compound & symmetry & functional & magnitude of the Ni spin magnetic moment with spin-orbit coupling [Bohr magnetons] \\
\hline
tetragonal Ni₂RhIr & I-4m2 & r²SCAN & 0.29 \\